Computed values

* Mo$_{2}$SnO$_{8}$ (C2/m, No. 12): vdW-DF3-opt2 unit cell volume (Z = 2) 308.7 Å³, volume per atom 14.03 Å³
* ordered Hf$_{0.5}$Ti$_{0.5}$O$_{2}$ (P$\bar{4}$m2, No. 115): DFT-r2SCAN unit cell volume 62.36 Å³, number of atoms in the cell 6
* Ni$_{2}$Co$_{2}$Fe$_{3}$Mn$_{3}$ (P4mm, No. 99): SevenNet-l3i5 (machine-learned potential) unit cell volume 109.5 Å³, number of formula units Z 1, volume per atom 10.95 Å³
* PtMnSr$_{2}$O$_{6}$ (Fm$\bar{3}$m, No. 225): r2SCAN+U unit cell volume 476.4 Å³, number of formula units Z 4
* B2 VRu (Pm-3m): DFT-r2SCAN unit cell volume 26.61 Å³, number of formula units Z 1
* Y3TiO6 (Ia-3): r2SCAN+U unit cell volume (80 atoms) 1113 Å³
* Ga$_{3}$AlBa$_{6}$Ge$_{2}$Si$_{2}$ (P1, No. 1): DFT-r2SCAN unit cell volume (14 atoms) 435.3 Å³
* MgHfTiAg (P4mm): DFT-r2SCAN unit cell volume (Z = 1) 76.94 Å³
* In2O3 (C2/m): SevenNet-0 (machine-learned potential) unit cell volume (Z = 6) 383.7 Å³
* Y$_{3}$CHSe$_{2}$ (P6$_{3}$/mmc, No. 194): DFT-r2SCAN unit cell volume (Z = 2) 262.1 Å³
* ordered W$_{0.5}$Mo$_{0.5}$Se$_{2}$ (P$\bar{6}$m2, No. 187): PET-OMAD-S+D3(BJ) (machine-learned potential) unit cell volume 112.5 Å³, number of atoms in the cell 6
* Zn$_{3}$Hg$_{2}$S$_{2}$Te$_{3}$ (R3m, No. 160): DFT-r2SCAN unit cell volume (hexagonal axes) 824.1 Å³, number of formula units Z 3
* FeMn$_{2}$B$_{2}$ (Cmmm, No. 65): PET-OMat-S (machine-learned potential) unit cell volume (Z = 2) 89.61 Å³
* Ag$_{2}$Pd$_{2}$CaSr (Imm2, No. 44): DFT-r2SCAN unit cell volume 251.5 Å³, number of formula units Z 2
* Y4MgAg3 (Im-3m): DFT-r2SCAN unit cell volume (16 atoms) 393.4 Å³
* PbCd$_{2}$Sm (P4/mmm, No. 123): r2SCAN+rVV10 unit cell volume (Z = 1) 99.80 Å³